DFT results

Q: What does a learned potential, on a structure that the potential relaxed and DFT didn't give for SrRuO4 (space group Pbcm)?
A: The MLIP-relaxed volume (no DFT relaxation) is 12.11 Å³ per atom, the E_f (MLIP energy and geometry, not DFT-relaxed) is -1.677 eV atom⁻¹ and the MLP-predicted formation energy with respect to competing phases for a structure relaxed by the MLP only, without DFT is 32 meV atom⁻¹.

Q: What does a learned potential, on a structure that the potential relaxed and DFT didn't give for Ba₄GeC₃ (space group C2/m)?
A: The MLIP-relaxed volume (no DFT relaxation) is 29.85 Å³ per atom, the E_f (MLIP energy and geometry, not DFT-relaxed) is -0.279 eV atom⁻¹ and the MLP-predicted formation energy with respect to competing phases for a structure relaxed by the MLP only, without DFT is 14 meV atom⁻¹.

Task: estimate the a learned potential, on a structure that the potential relaxed and DFT didn't result for LaY₂AlO₆ (space group P2₁).
Answer: MLIP-relaxed volume (no DFT relaxation) 14.01 Å³ per atom, E_f (MLIP energy and geometry, not DFT-relaxed) -3.810 eV atom⁻¹ and MLP-predicted formation energy with respect to competing phases for a structure relaxed by the MLP only, without DFT 65 meV atom⁻¹

Q: What does a learned potential, on a structure that the potential relaxed and DFT didn't give for Mg₂Ni₃Bi (space group P6₃/mmc)?
A: The MLIP-relaxed volume (no DFT relaxation) is 15.70 Å³ per atom, the E_f (MLIP energy and geometry, not DFT-relaxed) is -0.110 eV atom⁻¹ and the MLP-predicted formation energy with respect to competing phases for a structure relaxed by the MLP only, without DFT is 98 meV atom⁻¹.

Q: What does a learned potential, on a structure that the potential relaxed and DFT didn't give for V4C3 (space group Cmmm)?
A: The MLIP-relaxed volume (no DFT relaxation) is 9.85 Å³ per atom, the E_f (MLIP energy and geometry, not DFT-relaxed) is -0.515 eV atom⁻¹ and the MLP-predicted formation energy with respect to competing phases for a structure relaxed by the MLP only, without DFT is 46 meV atom⁻¹.